[r²SCAN+rVV10] K₄BeAs₂ [R-3m, rhombohedral]: cell volume (hexagonal axes, 21 atoms) = 706.6 Å³
[DFT-r2SCAN] WNiIr₂ [Pmmm, orthorhombic]: cell volume = 54.96 Å³, number of formula units Z = 1, volume per atom = 13.74 Å³
[DFT-PBE] HfMo₃N₄ [P2/m, monoclinic]: cell volume = 84.13 Å³, number of formula units Z = 1
[r²SCAN+rVV10] NaLi₃N [P-3m1, trigonal]: cell volume (10 atoms) = 144.1 Å³
[CHGNet 0.3.0+D3(BJ) (machine-learned potential)] ordered W₀.₅Mo₀.₅O₂ [Cm, monoclinic]: cell volume = 149.8 Å³, number of atoms in the cell = 12
[DFT (LDA)] barium calcium tungstate [I4/m, tetragonal]: cell volume = 284.1 Å³, number of formula units Z = 2
[MACE-MPA-0 (machine-learned potential)] Hf₄NiAl [I422, tetragonal]: cell volume (12 atoms) = 229.7 Å³, volume per atom = 19.14 Å³
[DFT-r2SCAN] BiWN₃ [R3c, rhombohedral]: cell volume (hexagonal axes, Z = 6) = 395.4 Å³
[DFT-r2SCAN] LiCuZn₂ [Immm, orthorhombic]: cell volume = 101.9 Å³, number of formula units Z = 2
[DFT-HSE06] CaCu₂In [P4/mmm, tetragonal]: cell volume (Z = 1) = 79.65 Å³
[DFT-HSE06] CaAl₂ZrO₆ [R3, rhombohedral]: cell volume (hexagonal axes, 30 atoms) = 304.6 Å³
[DFT-r2SCAN] KNa₂IrO₄ [I-4, tetragonal]: cell volume (Z = 2) = 238.2 Å³, volume per atom = 14.89 Å³
[MACE-MPA-0 (machine-learned potential)] PbHgSSe [P3m1, trigonal]: cell volume = 133.0 Å³, number of formula units Z = 1
[DFT-r2SCAN] LaTh₃N₅ [Cm, monoclinic]: cell volume = 344.7 Å³, number of formula units Z = 2, volume per atom = 19.15 Å³
[DFT-r2SCAN] Hg₆Cd [R-3, rhombohedral]: cell volume (hexagonal axes) = 546.6 Å³, number of atoms in the cell = 21
[DFT-HSE06] InGa₃AsN₃ [Pm, monoclinic]: cell volume (Z = 1) = 118.2 Å³
[r²SCAN+rVV10] LaRhTe [F-43m]: cell volume = 302.2 Å³, number of atoms in the cell = 12
[SCAN] TiTaRu₂ [Fm-3m, cubic]: cell volume = 238.9 Å³, number of atoms in the cell = 16, volume per atom = 14.93 Å³
[DFT-PBE] manganese [I4/mmm, tetragonal]: cell volume = 22.95 Å³, number of atoms in the cell = 2
[GFN1-xTB (tight binding)] SnSi₆C₇ [Imm2, orthorhombic]: cell volume (Z = 2) = 322.3 Å³, volume per atom = 11.51 Å³
[MACE-MPA-0 (machine-learned potential)] ordered Si₀.₅Ge₀.₅S₂ [I-4, tetragonal]: cell volume (12 atoms) = 291.4 Å³
[DFT (LDA)] LaNi₂Zn₂ [I4/mmm, tetragonal]: cell volume = 161.4 Å³, number of atoms in the cell = 10
[DFT-r2SCAN] YSc2SbTe2 [P63/mmc]: cell volume = 323.3 Å³, number of formula units Z = 2
[DFT-r2SCAN] NaCa₂Tl [Fm-3m, cubic]: cell volume (16 atoms) = 485.3 Å³